First-principles data

Task: estimate the HSE12s result for tetragonal TaPd6Zn in P4/mmm, no. 123 (under 3 GPa pressure).
Answer: D(E) averaged from about 0.2 eV below to about 0.2 eV above EF 0.184 states/eV per atom